Computed values

Ir₂Pt [Immm]; SG4; unit cell volume: 86.04 Å³; number of atoms in the cell: 6